crystal	space group	method	lattice energy [kJ/mol]
orthorhombic C2H6Se2	Fdd2	r²SCAN+D4	59.8